Computed values

praseodymium rhodium germanide (PrRhGe$_3$) [I4mm, no. 107] / DFT (r2SCAN) / nearest neighbours (Rh–Ge): 2.40 Å / nearest neighbours (Pr–Ge): 3.22 Å